PET-MAD-S 1.6 (machine-learned potential) run on orthorhombic ZrNbAg6 (Amm2) finished: atomic volume = 18 Å³/atom
GGA-PBEsol run on tetragonal MgHgSi2As4 (I-4) finished: elastic modulus C33 = 81.20 GPa, elastic modulus C44 = 40.24 GPa, Poisson's ratio from the Hill-averaged bulk and shear moduli = 0.303, aggregate compressional wave velocity VP = 4.513 km s⁻¹, isotropic aggregate VS = 2.399 km s⁻¹, Debye temperature (elastic) = 278.6 K
r2SCAN+rVV10 run on tetragonal BaMg2As2 (I4/mmm), with the lattice vectors of BaMg2P2 finished: calculated VBM–CBM gap = 0.8 eV
r2SCAN+rVV10 run on tetragonal Ca2Ti2O5Br2 (I4/mmm) finished: energy above the convex hull = 18 meV atom⁻¹, E_coh = 5.99 eV/atom, mass per unit volume = 3.75 g/cm3
r²SCAN run on orthorhombic Y2HfN3 (Immm), interstitial P (P_i) (remark: with one N atom pushed out of its site) finished: binding energy Eb of one inserted P atom = -4.17 eV, relaxation volume Ω_rel of an interstitial phosphorus atom = 26.1 Å3
r²SCAN run on monoclinic Ni4CuSn (C2/m) finished: formation energy from the elements = 0.0 eV/atom
r²SCAN run on cubic Ba2ZrNbO6 (Fm-3m) finished: λe-ph = 0.19, relative contribution of the three lowest phonon branches to λ = 13 %, superconducting Tc = 0.00 K, superconducting Tc from anisotropic theory = 0.00 K, phonon-enhanced Sommerfeld coefficient = 6.4 mJ/(K² mol of formula units), density of states at the Fermi level for both spins = 0.23 per eV per atom
r²SCAN run on W2CoB2 (Immm) finished: calculated VBM–CBM gap = 0.0 eV
r²SCAN run on tetragonal CaGeP2 (I-42d) finished: formation energy from the elements = -0.6 eV/atom
GGA-PBEsol run on orthorhombic Mn2B (Fddd), (100) plane strained biaxially by -1.5% finished: DOS within ~0.4 eV of EF = 0.938 states/eV per atom, elastic strain energy = 8.722 meV atom⁻¹, avg. in-plane stress (+ = tension) = -11.20 GPa
r²SCAN run on tetragonal LiCa2C3H (P4/mbm) finished: electron effective mass = 1.10 m_0
r2SCAN+rVV10 run on gibbsite (Al(OH)3) finished: energy above the convex hull = 12 meV atom⁻¹, E_coh = 4.67 eV/atom, mass per unit volume = 2.59 g/cm3; vs expt.: cohesive energy = 716.42 kcal/mol (enthalpy of atomisation at 298.15 K), density = 2.3 g/cm³ (gibbsite)
r2SCAN with HSE06 band edges run on crystalline WYN2 on amorphous ZrO2 with 7 O/nm² between them (remark: a learned potential made the glass; doubtful) finished: p-type SBH = 3.705 eV
GGA-PBEsol run on orthorhombic Ta2TiVC4 (Pmm2) finished: minimum optical phonon frequency ω_min at the Γ point (imaginary modes negative) = 78.38 cm^-1
r2SCAN+rVV10 with HSE06 band edges run on Ni(110)/TiS3 monolayer (remark: the sheet didn't stay whole; this method failed a lab check: a barrier's change between two contacts, against spectra) finished: n-type SBH = 0.253 eV, p-type SBH = 0.862 eV
r²SCAN run on Cu/Ga2AsSb(110) interface finished: interfacial energy γ = 0.96 J m⁻²
r2SCAN+rVV10 run on trigonal Ca2I3Br (P-3m1) finished: energy offset between the first and second valence bands = 0.09 eV
r²SCAN run on rhombohedral GaAl3As3P (R3m) finished: minimum optical phonon frequency ω_min at the Γ point (imaginary modes negative) = 97.06 cm^-1, average κL at 300 K = 42.34 W/(m K), in-plane (⊥ c) lattice thermal conductivity at 300 K = 40.74 W/(m K), κL,c(300 K) = 45.54 W/(m K), average κL at 300 K (isotopically pure) = 43.14 W/(m K)
PET-OMAD-S (machine-learned potential) run on rhombohedral CaInCl3 (R3m) finished: formation energy from the elements = -1.8 eV/atom
r²SCAN run on Co3S4 (C2/m) finished: Curie–Weiss temperature = -304 K
HISS run on orthorhombic Na3TaSe2S2 (Fmm2) (remark: doubtful) finished: reciprocal of the direction-averaged inverse hole effective mass = 1.682 m_0
r2SCAN+U+rVV10 run on trigonal KLiFe2Br8 (P-3) finished: Néel temperature TN = 3.7 K, T_ord (mean field) = 13 K, Curie–Weiss temperature = -37 K
rev-vdW-DF2 run on GeSi2C3 (P3m1) finished: formation energy from the elements = 0.5 eV/atom
r2SCAN+rVV10 run on monoclinic Rh2Te2IBr (Cm) finished: nearest-neighbour bond length d(Rh–Te) = 2.57 angstrom, nearest-neighbour bond length d(Rh–Br) = 2.68 angstrom, nearest-neighbour bond length d(Rh–I) = 2.75 angstrom
r2SCAN with HSE06 band edges run on AgGaS2 (Pna21), S vacancy, site 4a at 0.1 0.14 0.61 finished: E(+2/0) - E_VBM = 0.92 eV, E_CBM - E(+2/0) = 1.46 eV, E(0/-1) - E_VBM = 1.78 eV, E_CBM - E(0/-1) = 0.61 eV, E(-1/-2) - E_VBM = 2.33 eV, E_CBM - E(-1/-2) = 0.05 eV
r2SCAN+rVV10 run on La8Ir3Te4Se (R-3m) finished: La 5d PDOS per atom integrated over occupied states = 2.0, normalized first moment of the occupied La 5d projected density of states about EF = -2.85 eV, La 4f PDOS per atom integrated over occupied states = 0.2, normalized first moment of the occupied La 4f projected density of states about EF = -2.32 eV, Ir 5d PDOS per atom integrated over occupied states = 8.1, normalized first moment of the occupied Ir 5d projected density of states about EF = -2.58 eV
r2SCAN+rVV10 run on Im-3m Ta(111) grown on C2/m Ga4GeO8(20-1) finished: shortest interatomic distance across the interface = 1.91 angstrom, dipole-induced potential shift at the interface = -2.22 eV
r²SCAN run on tetragonal ThAu2Ge2 (I4/mmm), (103)-oriented surface, top layer Au, then Ge finished: shift of the outer Au atoms toward the vacuum, relative to the slab midplane = -0.45 angstrom
r2SCAN+rVV10 run on monoclinic Na2SrThTe4 (P2/m) finished: formation energy from the elements = -1.5 eV/atom
r²SCAN run on monoclinic SrMg3Ga (P2_1/m) (remark: metallic, and in good metals electrons carry most of the heat) finished: ratio of bulk modulus to shear modulus = 1.47, longitudinal acoustic velocity = 4.78 km s⁻¹, shear wave velocity = 2.86 km s⁻¹, Debye sound velocity vD = 3.16 km s⁻¹, Debye temperature θD = 316 K, minimal lattice thermal conductivity (k_min) = 0.66 W/(m K)
r2SCAN+rVV10 run on orthorhombic MgTeO3 (Cmc2_1) finished: formation energy from the elements = -1.9 eV/atom
GGA-PBEsol run on tetragonal Pb3Sn2S4Se (I4mm), (100)-oriented surface, slab thickness = 8.3 Å finished: E_surf = 0.3 J m⁻²